Simulation summary

[HISS] Au (space group Im-3m): density of states N(E) averaged over approximately EF ± 0.4 eV = 0.227 states/eV per atom
[r²SCAN] Rh-Pt-Cu compound RhPt₂Cu (space group #123): Rh 4d electron count per atom (filled states) = 8.3, centre of gravity of the occupied Rh 4d states with respect to the Fermi energy = -2.38 eV, Pt 5d electron count per atom (filled states) = 8.9, centre of gravity of the occupied Pt 5d states with respect to the Fermi energy = -3.59 eV, Cu 3d electron count per atom (filled states) = 9.7, centre of gravity of the occupied Cu 3d states with respect to the Fermi energy = -2.42 eV
[r²SCAN] Mg-Ag-In compound MgAgIn (space group #107): spectral extent of optical hyperbolicity = 0.28 eV, average imaginary part of the interband relative permittivity (800–2500 nm) = 38
[r2SCAN+rVV10 with HSE06 band edges] P63/mmc NbSe2(0001) on P-3m1 Ge2Sb2Te5(0001) (remark: this method failed a lab check: a barrier's change between two metals on one substrate): Schottky barrier height for electrons = 0.502 eV, Schottky barrier height for holes = -0.169 eV